Calculated properties

formula; space group; functional; result; lab value
AgO; I41/a; r²SCAN; "E_hull 0.0 meV/atom; E_coh 3.01 eV per atom; crystallographic density Dx 7.65 g/cm3"; AgO (P21/c): density = 7.5 g/cm³ (298 K)
Ag2OsBr6; No. 148; r2SCAN+rVV10; "E_hull 2 meV/atom; E_coh 2.96 eV per atom; crystallographic density Dx 6.23 g/cm3; formation energy with SOC -0.318 eV per atom"; -